[B3LYP] hcp Ru (space group P63/mmc): Debye characteristic temperature = 559 K; vs expt.: Debye temperature 600 K (hexagonal)
[r2SCAN] Mn2FeSn3 intermetallic (space group Cmmm, orthorhombic) (remark: metallic, and in good metals electrons carry most of the heat): Debye characteristic temperature = 312 K, lower limit of lattice thermal conductivity = 0.70 W m-1 K-1